First-principles data

formula	symmetry	functional	result
Ni$_{3}$PdAu$_{3}$In$_{2}$	Cm, no. 8	HSE06	unit cell volume 277.5 Å³; number of formula units Z 2; volume per atom 15.42 Å³
Al$_{4}$P$_{2}$AsSb	Pmm2, no. 25	revTPSS	unit-cell volume 185.2 Å³; number of formula units Z 1